* SrTl4Cl6 (space group #167): r2SCAN+rVV10 energy above hull 55 meV/atom, cohesive energy 3.38 eV/atom, density 5.48 g/cm³, formation energy with spin-orbit coupling -1.565 eV/atom